We ran DFT (r2SCAN) on InCdPS (No. 25) and found that its magnetic moment is 0.0 μ_B/atom.